NbPd6Cu (space group Cmmm, no. 65), Cmmm ordered phase
functional: PET-OMat-S (machine-learned potential)
atomic volume: 15.2 A^3/atom

Ni2FeAl (space group I4/mmm, no. 139)
functional: DFT-r2SCAN
volume scaling exponent of the magnetic moment: 0.78
bulk modulus: 180 GPa

SrPtCu4 (space group P-6m2, no. 187)
functional: DFT-PBEsol
N(E) within ~0.2 eV of EF: 0.276 states/eV per atom
Hill-averaged shear modulus GH: 47.25 GPa
Young's modulus E in the Hill approximation: 124.5 GPa
single-crystal elastic constant C11: 157.7 GPa
single-crystal elastic constant C12: 78.67 GPa
single-crystal elastic constant C13: 86.37 GPa

Ac2HfSe5 (space group Pnma)
functional: DFT-r2SCAN
atomic volume: 26.6 A^3/atom

CsAgRhF6 (space group P312, no. 149)
functional: DFT-r2SCAN
electron effective mass m*: 41.00 m₀

HfPTe (space group Immm, no. 71)
functional: DFT-r2SCAN
interband contribution to ε2 at 3 eV: 11
interband contribution to ε2 at 5 eV: 13

interface of BiAl0.25Lu0.75O3 with BaHf0.25Ti0.75O3 on KTaO3(001)
functional: a dielectric-dependent hybrid+SOC
ΔEv (BiAl0.25Lu0.75O3 relative to BaHf0.25Ti0.75O3): 1.119 eV
calculated Eg(BiAl0.25Lu0.75O3): 3.492 eV
calculated Eg(BaHf0.25Ti0.75O3): 3.464 eV

HfZrTiNi2Pd2As4 (space group Pm)
functional: HSE06+SOC
S (undoped, highest-σ direction, 300 K): 8 uV/K
S (undoped, highest-σ direction, 600 K): 20 uV/K
S (undoped, highest-σ direction, 900 K): 29 uV/K
intrinsic Seebeck coefficient along the second most conductive axis at 300 K: -10 uV/K
intrinsic Seebeck coefficient along the second most conductive axis at 600 K: -36 uV/K
intrinsic Seebeck coefficient along the second most conductive axis at 900 K: -55 uV/K

InZrCu4 (space group F-43m)
functional: PET-OMAD-S (machine-learned potential)
heat of formation: -0.16 eV per atom

In2ThBr6 (space group C2/c, no. 15), hole-type charge carriers
functional: r2SCAN+SOC
peak τ-scaled power factor σS²/τ at 300 K: 11 ×10¹⁰ W/(m K² s)

Na2CoCl4 (space group Pnma), at 300 K
functional: r2SCAN+U
50% quantile of the κL-weighted phonon frequency distribution for a 100 nm grain size: 37 cm⁻¹
90% quantile of the κL-weighted phonon frequency distribution for a 100 nm grain size: 100 cm⁻¹

ZrSc7Bi4 (space group I-42m, no. 121), same cell size and shape as ZrSc7Sb4
functional: PET-OMat-S (machine-learned potential)
frequency of the lowest Γ-point optical mode (negative values denote imaginary frequencies): 54.96 cm⁻¹

CaHgI4 (space group P2/m, no. 10)
functional: r2SCAN+rVV10 shifted to the HSE06 gap
n(589 nm) nearly ⊥ bc: 2.45
refractive index along the b axis at 589 nm: 2.47
n(589 nm) at 5° from c: 2.49

Co6Sn5B2 (space group P-62m, no. 189)
functional: DFT-r2SCAN
remark: metallic, and in good metals electrons carry most of the heat
bulk modulus divided by modulus of rigidity: 1.76
longitudinal speed of sound: 5.60 km/s
transverse sound velocity: 3.18 km/s
Debye-averaged speed of sound: 3.54 km/s
θD: 439 K
minimal lattice thermal conductivity (k_min): 1.2 W/m·K

MgZn2WN4 (space group I-42m, no. 121), electrons as charge carriers
functional: HSE06+SOC
peak τ-scaled power factor σS²/τ at 300 K: 5.1 ×10¹⁰ W/(m K² s)
peak τ-scaled power factor σS²/τ at 600 K: 18 ×10¹⁰ W/(m K² s)
peak τ-scaled power factor σS²/τ at 900 K: 34 ×10¹⁰ W/(m K² s)

ScZr2 (space group C2/c, no. 15)
functional: DFT-r2SCAN
heat of formation: -0.01 eV per atom

Sr2MgTeO6 (space group C2/m, no. 12)
functional: DFT-r2SCAN
electron Fröhlich coupling constant: 2.29
Eb (electron polaron): 141 meV
conduction-band polaron mass: 0.70 m₀
average LO phonon energy: 59 meV

Mg3WO6 (space group R-3, no. 148), N substitutional on O, Wyckoff site 18f, x = 0.02, y = 0.19, z = 0.89
functional: r2SCAN with HSE06 band edges
remark: further charges may be stable
spectral width of the emission at T = 300 K (e⁻ capture, initial q = 0): 0.79 eV

BaCa2MoN4 (space group Pbca, no. 61)
functional: DFT-r2SCAN
elastic stiffness constant C44: 42.9 GPa
elastic stiffness constant C55: 34.7 GPa
elastic stiffness constant C66: 25.6 GPa

MnTaS4 (space group C2/m)
functional: r2SCAN+rVV10
ρλ along the worst axis: 119 ×10⁻¹⁶ Ω m²
transport spin polarization Pt: 55 %

gamma-N
functional: PET-MAD-S 1.6+D3(BJ) (machine-learned potential)
atomic volume: 21.6 A^3/atom

LiNpSn2Br8 (space group P2/m, no. 10)
functional: r2SCAN+U
4p orbital population per Br atom (occupied states): 5.4
occupied Br 4p band center relative to the valence band maximum: -2.57 eV

K5OBrCl2 (space group Immm)
functional: r2SCAN+rVV10 shifted to the HSE06 gap
refractive index extrapolated to infinite wavelength: 1.57
ion-clamped dielectric constant: 2.46
n at 589 nm: 1.60
Δn (long-wavelength limit): 0.013
birefringence Δn at 589 nm: 0.014
direct-transition absorption onset at α = 1 × 10⁴ cm⁻¹: 3.08 eV

TbHo3S6 (space group P2_1/m, no. 11), S vacancy, Wyckoff 2e, x = 0.11, y = 0.25, z = 0.96
functional: DFT-HSE06
remark: further charges may be stable; 4f levels left out
E(2+/1+) - E_VBM: 1.75 eV
E_CBM - E(2+/1+): 0.15 eV
E(1+/0) - E_VBM: 1.86 eV
E_CBM - E(1+/0): 0.04 eV